## YVO4 in I41/amd
PBEsol results
average linear thermal expansion coefficient at room temperature: 3.804 ppm/K
mode-averaged Grüneisen parameter at room temperature: 0.662
Cp (300 K): 111.78 J/(mol K)
entropy at 298.15 K: 115.56 J/(mol K)
measured: linear thermal expansion coefficient 7.3 10⁻⁶/K, heat capacity 104 J/(mol K) (single crystal, 300 K)